Simulation summary

compound & symmetry & case & functional & remark & result \\
\hline
Mg2Pt9Au & P4/mmm, No. 123 & - & DFT-r2SCAN & - & shear modulus 70.3 GPa; Young's modulus E 190 GPa; Poisson ratio (ν) 0.35; mass density 18 g/cm3; modulus of hydrostatic compression 216 GPa; universal anisotropy 0.37 \\
Ra2MgWO6 & Fm-3m & - & DFT-HSE06 & - & computed direct band gap 4.39 eV; computed band gap with SOC 4.29 eV; computed minimum direct band gap with spin-orbit coupling 4.37 eV \\
AgScW2O8 & P1, No. 1 & - & r2SCAN shifted to the HSE06 gap & - & zero-frequency electronic refractive index 2.18; electronic dielectric constant 4.76; refractive index at 589 nm 2.26; long-wavelength refractive-index anisotropy 0.188; birefringence at 589 nm 0.217; Abbe no. 21 \\
GaVO4 & Cmcm, No. 63 & O vacancy (Vac_O), at (0, 0.24, 0.03), Wyckoff 8f, defect E_form minimized over allowed chemical potentials & r2SCAN with HSE06 band edges & further charges may be stable & E_f(q = +1, EF = E_VBM) -0.18 eV; E_f(q = 0, EF = E_VBM) 3.23 eV; E_f(q = -1, EF = E_VBM) 6.97 eV \\
Bi2Sc2O & P4/mmm, No. 123 & external pressure of 8 GPa & DFT-HSE06 & - & computed band-gap energy 0.00 eV \\
Y2MnRuSi2 & P-4m2, No. 115 & - & DFT-r2SCAN & - & Y 4d partial density of states at the Fermi level per eV per Y atom 0.49; Mn 3d partial density of states at the Fermi level per eV per Mn atom 0.22; Ru 4d partial density of states at the Fermi level per eV per Ru atom 0.44; Si 3p partial density of states at the Fermi level per eV per Si atom 0.18 \\
CsN3O4 & Pca2_1, No. 29 & - & DFT-r2SCAN & - & shear modulus 6 GPa; Young's modulus E 16 GPa \\
SrY2H8 & Immm, No. 71 & - & DFT-r2SCAN & - & density-of-states mass of conduction electrons 2.0 m_e; 300 K effective density of conduction-band states NC 7.1e+19 cm⁻³; splitting between the lowest and second-lowest conduction bands 1.55 eV; hole eff. mass 0.26 m_e; DOS effective mass m*_DOS (holes) 0.46 m_e; VB effective density of states at room temperature 7.7e+18 cm⁻³ \\